DFT results

| formula | space group | method | result | measured |
|---|---|---|---|---|
| Mg4Au3As | R-3m | r²SCAN | energy above hull 116 meV/atom; cohesive energy 3.02 eV/atom; states at Fermi level 0.28 per eV per atom; unenhanced Sommerfeld coefficient 5.20 mJ/(mol K²); density 8.75 g/cm³; formation energy with spin-orbit coupling -0.531 eV/atom | - |
| MgAuP | P3m1 | r²SCAN | energy above hull 86 meV/atom; cohesive energy 3.28 eV/atom; states at Fermi level 0.18 per eV per atom; unenhanced Sommerfeld coefficient 1.29 mJ/(mol K²); density 6.94 g/cm³; formation energy with spin-orbit coupling -0.444 eV/atom | - |
| HfNiCuZn | F-43m | r²SCAN | energy above hull 53 meV/atom; cohesive energy 4.39 eV/atom; states at Fermi level 0.63 per eV per atom; unenhanced Sommerfeld coefficient 5.92 mJ/(mol K²); density 10.88 g/cm³; formation energy with spin-orbit coupling -0.296 eV/atom | - |
| Ir₅PdAl₆ | Cmmm | r²SCAN | energy above hull 32 meV/atom; cohesive energy 6.09 eV/atom; states at Fermi level 0.29 per eV per atom; unenhanced Sommerfeld coefficient 8.3 mJ/(mol K²); density 12.55 g/cm³; formation energy with spin-orbit coupling -0.962 eV/atom | - |
| Cr₂C | Pnma | r²SCAN | energy above hull 51 meV/atom; cohesive energy 4.82 eV/atom; states at Fermi level 0.68 per eV per atom; unenhanced Sommerfeld coefficient 4.83 mJ/(mol K²); density 6.41 g/cm³ | - |
| Y₂Co₅Ni₅ | Pmmm | r²SCAN | energy above hull 73 meV/atom; cohesive energy 4.74 eV/atom; states at Fermi level 0.79 per eV per atom; unenhanced Sommerfeld coefficient 22.3 mJ/(mol K²); density 7.80 g/cm³ | - |
| Hf₂TiPd | P4/mmm | r²SCAN | energy above hull 41 meV/atom; cohesive energy 5.72 eV/atom; states at Fermi level 0.74 per eV per atom; unenhanced Sommerfeld coefficient 6.96 mJ/(mol K²); density 11.26 g/cm³; formation energy with spin-orbit coupling -0.351 eV/atom | - |
| La₃Y₂ | R3̄m | r²SCAN | energy above hull 13 meV/atom; cohesive energy 3.99 eV/atom; states at Fermi level 1.06 per eV per atom; unenhanced Sommerfeld coefficient 12.50 mJ/(mol K²); density 5.44 g/cm³ | - |
| NiPtCu | P4/nmm | r²SCAN | energy above hull 44 meV/atom; cohesive energy 4.83 eV/atom; states at Fermi level 0.55 per eV per atom; unenhanced Sommerfeld coefficient 3.90 mJ/(mol K²); density 14.01 g/cm³; formation energy with spin-orbit coupling -0.084 eV/atom | - |
| Sc₄AsS₃ | I4/mmm | r²SCAN | energy above hull 9 meV/atom; cohesive energy 5.47 eV/atom; states at Fermi level 0.45 per eV per atom; unenhanced Sommerfeld coefficient 8.56 mJ/(mol K²); density 3.95 g/cm³ | - |
| Ag₃Zn₂Ga₃ | P1̄ | r²SCAN | energy above hull 85 meV/atom; cohesive energy 2.45 eV/atom; states at Fermi level 0.28 per eV per atom; unenhanced Sommerfeld coefficient 5.28 mJ/(mol K²); density 8.26 g/cm³ | - |
| Sc₃RuGe₃ | C2/m | r²SCAN | energy above hull 32 meV/atom; cohesive energy 5.13 eV/atom; states at Fermi level 0.41 per eV per atom; unenhanced Sommerfeld coefficient 6.72 mJ/(mol K²); density 5.86 g/cm³ | - |
| Sc3ZrC2Se2 | P3m1 | r²SCAN | energy above hull 29 meV/atom; cohesive energy 6.14 eV/atom; states at Fermi level 0.31 per eV per atom; unenhanced Sommerfeld coefficient 5.76 mJ/(mol K²); density 5.17 g/cm³ | - |
| MnSe₂ | R3̄m | r2SCAN+rVV10 | energy above hull 6 meV/atom; cohesive energy 3.63 eV/atom; states at Fermi level 0.25 per eV per atom; unenhanced Sommerfeld coefficient 1.74 mJ/(mol K²); density 5.48 g/cm³ | - |
| Zr₄ZnGa | I422 | r²SCAN | energy above hull 17 meV/atom; cohesive energy 4.87 eV/atom; states at Fermi level 0.67 per eV per atom; unenhanced Sommerfeld coefficient 9.54 mJ/(mol K²); density 6.87 g/cm³ | - |
| V₂GeC | R3m | r²SCAN | energy above hull 34 meV/atom; cohesive energy 5.71 eV/atom; states at Fermi level 0.62 per eV per atom; unenhanced Sommerfeld coefficient 5.84 mJ/(mol K²); density 6.62 g/cm³ | V2GeC (MAX phase, P63/mmc): Sommerfeld coefficient = 19 mJ/(mol K²) (low-temperature heat capacity); V2GeC (P63/mmc): density = 6.5 g/cm³ |
| PdAuSi | F4̄3m | r²SCAN | energy above hull 79 meV/atom; cohesive energy 4.33 eV/atom; states at Fermi level 0.42 per eV per atom; unenhanced Sommerfeld coefficient 3.00 mJ/(mol K²); density 11.11 g/cm³; formation energy with spin-orbit coupling -0.285 eV/atom | - |
| Tl₂HgPtBr₆ | Fm3̄m | r2SCAN+rVV10 | energy above hull 104 meV/atom; cohesive energy 2.62 eV/atom; states at Fermi level 0.08 per eV per atom; unenhanced Sommerfeld coefficient 1.9 mJ/(mol K²); density 6.95 g/cm³; formation energy with spin-orbit coupling -0.523 eV/atom | - |
| La₄NiRu₂ | Fdd2 | r²SCAN | energy above hull 84 meV/atom; cohesive energy 4.93 eV/atom; states at Fermi level 0.67 per eV per atom; unenhanced Sommerfeld coefficient 11.13 mJ/(mol K²); density 7.58 g/cm³ | - |
| BaSr₅Ga₄ | C2/m | r²SCAN | energy above hull 113 meV/atom; cohesive energy 2.54 eV/atom; states at Fermi level 0.70 per eV per atom; unenhanced Sommerfeld coefficient 16.5 mJ/(mol K²); density 3.94 g/cm³ | - |
| La₂Rh₃CuGe₄ | P4̄m2 | r²SCAN | energy above hull 63 meV/atom; cohesive energy 5.17 eV/atom; states at Fermi level 0.63 per eV per atom; unenhanced Sommerfeld coefficient 14.8 mJ/(mol K²); density 8.38 g/cm³ | - |
| MoCr10C3 | Fm-3m | r²SCAN | energy above hull 125 meV/atom; cohesive energy 4.42 eV/atom; states at Fermi level 0.53 per eV per atom; unenhanced Sommerfeld coefficient 17.4 mJ/(mol K²); density 6.92 g/cm³ | - |
| NiCo2PdTe6 | R3 | r²SCAN | energy above hull 80 meV/atom; cohesive energy 3.33 eV/atom; states at Fermi level 0.49 per eV per atom; unenhanced Sommerfeld coefficient 11.5 mJ/(mol K²); density 7.86 g/cm³; formation energy with spin-orbit coupling -0.144 eV/atom | - |
| Ti₁₀CuSn₇ | P3̄1m | r²SCAN | energy above hull 0.0 meV/atom; cohesive energy 4.48 eV/atom; states at Fermi level 0.67 per eV per atom; unenhanced Sommerfeld coefficient 28.3 mJ/(mol K²); density 6.91 g/cm³; formation energy with spin-orbit coupling -0.399 eV/atom | - |